Calculated properties

## LiBiBr4 (P2/c)
r2SCAN results
cell volume V: 365.3 Å³
number of atoms in the cell: 12

## InGe3N5 (Pna21)
r2SCAN results
unit cell volume (Z = 4): 475.9 Å³
volume per atom: 13.22 Å³

## ScZr4In5 (P4/mmm)
PBEsol results
cell volume V (Z = 1): 212.7 Å³

## Y3AgGa2 (P4/mmm)
r2SCAN results
cell volume V: 138.8 Å³
number of formula units Z: 1

## inverse spinel nickel manganite (Imma)
r2SCAN results
volume of the conventional unit cell: 291.2 Å³
number of atoms in the cell: 28

## TiSn3S8 (R-3m)
PET-MAD-S 1.6 (machine-learned potential) results
cell volume (hexagonal axes, 36 atoms): 823.2 Å³
volume per atom: 22.87 Å³

## KN3H (P1)
HSE06 results
conventional cell volume: 701.6 Å³
number of formula units Z: 8

## HfTi3Ir2Al16 (I4mm)
r2SCAN results
unit cell volume: 711.9 Å³
number of atoms in the cell: 44

## AlAsO4 (P3121)
PBEsol results
unit cell volume (18 atoms): 250.1 Å³

## antifluorite Li2S (Fm-3m)
PBEsol results
cell volume (Z = 4): 180.7 Å³

## Ti6HfAl (P-6m2)
PBEsol results
unit-cell volume: 136.9 Å³
number of atoms in the cell: 8
volume per atom: 17.11 Å³

## Ru5InAl4 (P4/mmm)
r2SCAN results
unit-cell volume: 139.1 Å³
number of formula units Z: 1

## V2NiCu (P4/mmm)
r2SCAN+SOC results
unit cell volume: 47.74 Å³
number of formula units Z: 1
volume per atom: 11.94 Å³

## IrOF (Pmn21)
r2SCAN results
unit cell volume (Z = 2): 69.00 Å³

## Mn2Co3Si (Cmmm)
r2SCAN results
cell volume V: 267.4 Å³
number of atoms in the cell: 24
volume per atom: 11.14 Å³

## In12P6As3Bi2Sb (P1)
GFN1-xTB (tight binding) results
unit cell volume: 712.7 Å³
number of formula units Z: 1
volume per atom: 29.69 Å³

## CrFe5N2 (C2)
PBE results
volume of the conventional unit cell (Z = 2): 162.2 Å³

## Ag2HgSnS2Te2 (Fmm2)
HSE12+SOC results
unit cell volume: 931.2 Å³
number of atoms in the cell: 32

## Sc2C (P-3m1)
PBEsol results
unit cell volume (Z = 1): 52.65 Å³

## hexagonal tungsten carbide (P-6m2)
PET-OMat-S (machine-learned potential) results
volume of the conventional unit cell (2 atoms): 21.15 Å³
volume per atom: 10.57 Å³

## HfTiNb8 (Cmmm)
HSE06 results
unit cell volume: 364.4 Å³
number of atoms in the cell: 20
volume per atom: 18.22 Å³

## ThZrBr8 (C2)
r2SCAN+rVV10 results
unit cell volume: 689.2 Å³
number of formula units Z: 2

## Rb2LiAsF6 (Fm-3m)
r2SCAN results
cell volume: 583.3 Å³
number of atoms in the cell: 40

## B2Al5P2As5 (R3m)
PET-MAD-S 1.6 (machine-learned potential) results
unit cell volume (hexagonal axes): 824.6 Å³
number of atoms in the cell: 42